First-principles data

* C13H9ClN2O2S [P-1]: r2SCAN+rVV10 shifted to the HSE06 gap refractive index at 589 nm in a direction 25° from the b axis 1.57, RI at 589 nm (41° from the c axis) 2.02, refractive index at 589 nm for light polarized at 52° to a 2.23
* RbCuHfSe3 [P21/m]: r2SCAN+rVV10 shifted to the HSE06 gap refractive index at 589 nm for light polarized at 27° to a 2.59, RI at 589 nm (50° from the c axis) 3.08, b-axis refractive index at 589 nm 3.16
* C17H8Br2F4O2 [P-1]: r2SCAN+rVV10 shifted to the HSE06 gap refractive index at 589 nm for light polarized at 23° to a 1.62, refractive index at 589 nm in a direction 25° from the b axis 1.91, RI at 589 nm (29° from the c axis) 2.22
* Pr4SmN5 [I4]: r2SCAN shifted to the HSE06 gap ordinary index no at 589 nm (E ⊥ c) 2.89, nc(589 nm) 3.19
* ZrTiI6 [C2/m]: r2SCAN+U+rVV10 shifted to the HSE06 gap nc(589 nm) 1.24, index of refraction along a at a wavelength of 589 nm 2.47, b-axis refractive index at 589 nm 2.52
* monoclinic HfO2 [P21/c]: r2SCAN shifted to the HSE06 gap RI at 589 nm (9° from the c axis) 2.05, b-axis refractive index at 589 nm 2.11, refractive index at 589 nm for light polarized almost perpendicular to the bc plane 2.12 [measured: HfO2 (monoclinic, P21/c): refractive index = 1.88 (film, at 630 nm, sputtered 120 min, 410 nm thick, spectrophotometry)]
* cesium tetrachlorogallate [Pnma, no. 62]: r2SCAN+rVV10 shifted to the HSE06 gap index of refraction along a at a wavelength of 589 nm 1.68, b-axis refractive index at 589 nm 1.67, nc(589 nm) 1.67
* NH5VSe2O7 [P21/m, no. 11]: r2SCAN+U shifted to the HSE06 gap RI at 589 nm (45° from the c axis) 1.80, b-axis refractive index at 589 nm 1.90, refractive index at 589 nm for light polarized at 37° to a 1.94
* MnCrAsO6 [P42nm, no. 102]: r2SCAN+U shifted to the HSE06 gap ordinary index no at 589 nm (E ⊥ c) 2.44, nc(589 nm) 2.62
* Na2Cu(C5O5)2·6H2O [P-1, no. 2]: r2SCAN+rVV10 shifted to the HSE06 gap refractive index at 589 nm for light polarized at 9° to a 1.48, RI at 589 nm (7° from the c axis) 2.16, refractive index n for 589 nm light polarised nearly perpendicular to (010) 2.23
* CsBeVTe3 [P21/m]: r2SCAN+rVV10 shifted to the HSE06 gap refractive index at 589 nm for light polarized at 51° to a 2.94, b-axis refractive index at 589 nm 3.07, RI at 589 nm (24° from the c axis) 3.00
* CrPTeS3 [C2/m, no. 12]: r2SCAN+rVV10 shifted to the HSE06 gap nc(589 nm) 2.76, refractive index at 589 nm in a direction 3° from the b axis 3.42, refractive index at 589 nm for light polarized almost perpendicular to the bc plane 3.74
* In2UI4Cl2 [C2/m]: r2SCAN+rVV10 shifted to the HSE06 gap refractive index along c* at a wavelength of 589 nm 2.22, index of refraction along a at a wavelength of 589 nm 2.29, b-axis refractive index at 589 nm 2.30
* MnFe3Sb2(PO4)6 [P1, no. 1]: r2SCAN+U shifted to the HSE06 gap refractive index at 589 nm in a direction 23° from the b axis 1.80, refractive index at 589 nm for light polarized at 32° to a 1.86, RI at 589 nm (24° from the c axis) 1.89
* Ca2MgSn3Te6 [C2/m]: r2SCAN+rVV10 shifted to the HSE06 gap refractive index at 589 nm for light polarized at 25° to a 4.38, RI at 589 nm (39° from the c axis) 4.60, b-axis refractive index at 589 nm 4.72
* C12H16BN6NaS3 [P-1, no. 2]: r2SCAN+rVV10 shifted to the HSE06 gap refractive index at 589 nm in a direction 55° from the b axis 1.77, refractive index at 589 nm in a direction 36° from the b axis 1.84, RI at 589 nm (46° from the c axis) 1.91
* Tl3YAc2S6 [C2/m, no. 12]: r2SCAN+rVV10 shifted to the HSE06 gap index of refraction along a at a wavelength of 589 nm 2.66, b-axis refractive index at 589 nm 2.66, refractive index along c* at a wavelength of 589 nm 2.70
* C4H4ClNOS [P21/c, no. 14]: r2SCAN+rVV10 shifted to the HSE06 gap b-axis refractive index at 589 nm 1.66, RI at 589 nm (44° from the c axis) 1.82, refractive index at 589 nm for light polarized at 26° to a 2.06
* Ba4AsPO [Cmcm, no. 63]: r2SCAN+rVV10 shifted to the HSE06 gap index of refraction along a at a wavelength of 589 nm 3.08, b-axis refractive index at 589 nm 3.21, nc(589 nm) 3.07
* Li2PdI6 [P-31m, no. 162]: r2SCAN shifted to the HSE06 gap with spin–orbit coupling ordinary index no at 589 nm (E ⊥ c) 2.64, nc(589 nm) 2.76
* Cs2TlHg2F7 [I4/mmm, no. 139]: r2SCAN shifted to the HSE06 gap ordinary index no at 589 nm (E ⊥ c) 1.71, nc(589 nm) 1.72
* NBrCl [P-1, no. 2]: r2SCAN+rVV10 shifted to the HSE06 gap refractive index at 589 nm for light polarized at 26° to a 1.54, refractive index n for 589 nm light polarised nearly perpendicular to (010) 2.09, RI at 589 nm (33° from the c axis) 2.56
* KAg2AsBr6 [R3, no. 146]: r2SCAN+rVV10 shifted to the HSE06 gap ordinary index no at 589 nm (E ⊥ c) 2.33, nc(589 nm) 2.31
* Ta3P6TeO24 [R3]: r2SCAN shifted to the HSE06 gap ordinary index no at 589 nm (E ⊥ c) 1.74, nc(589 nm) 1.47